Mn3Se2Te (P3m1) by DFT (PBEsol) (remark: another spin order may be lower) => total spin moment 9.43 μB per formula unit
Hg2CoF6 (Pnnm) by PBE+U (remark: another spin order may be lower) => total spin moment 3.00 μB per formula unit